Computed values

crystal; space group; theory; result
Be₃GeP₂S₂; P-4m2, no. 115; DFT-r2SCAN; volume of the unit cell (Z = 1) 128.1 Å³
Y₂PtAu; P4/mmm, no. 123; SCAN; "volume of the unit cell 86.36 Å³; number of formula units Z 1"
L12 Ni3Sn; Pm-3m; DFT-r2SCAN; volume of the unit cell (Z = 1) 50.17 Å³
LaCuS2; P21/c; DFT-PBEsol; "volume of the unit cell 318.4 Å³; number of atoms in the cell 16"
V2CGe; P63/mmc; DFT-r2SCAN; "volume of the unit cell 94.00 Å³; number of formula units Z 2; volume per atom 11.75 Å³"
MoWPt4Ni3; Cm; DFT-PBEsol; volume of the unit cell (18 atoms) 243.0 Å³
AlAs; -; GFN1-xTB (tight binding); volume of the unit cell (8 atoms) 173.5 Å³
MgAgGaTe₃; Cm, no. 8; PET-MAD-S 1.6 (machine-learned potential); "volume of the unit cell 381.1 Å³; number of formula units Z 2; volume per atom 31.76 Å³"